## rock-salt LiI(100) on hexagonal perovskite Ba$_5$Ta$_4$O$_{15}$(0001)
r²SCAN+rVV10 results
work of separation: 0.589 J/m²
shortest distance across: 1.88 Å
interface dipole: 1.44 eV

## Al$_3$Sc(111) deposited on Ti-ended Ti$_2$AlC(0001) (211 MAX structure)
r²SCAN+rVV10 results
work of separation: 3.67 J/m²
work of adhesion (at most twice the metal's surface energy): 3.00 J/m²
contact angle: 0 degrees
spacing: 2.46 Å